First-principles data

According to r2SCAN, rhombohedral CaPtF (R$\bar{3}$m) has a volume of the unit cell (hexagonal axes) of 338.2 Å³ and a number of atoms in the cell of 18.

According to PBEsol, rhombohedral BaSnO$_{3}$ (barium stannate) (R$\bar{3}$) has a volume of the unit cell (hexagonal axes, Z = 6) of 479.8 Å³.

At the HSE06+D3 level, antiferroelectric orthorhombic sodium niobate (Pbcm) shows a volume of the unit cell of 458.0 Å³ and a number of formula units Z of 8.

At the r2SCAN level, rhombohedral Ba$_{2}$ZnSi (R3m) shows a volume of the unit cell (hexagonal axes) of 446.7 Å³, a number of atoms in the cell of 12 and a volume per atom of 37.22 Å³.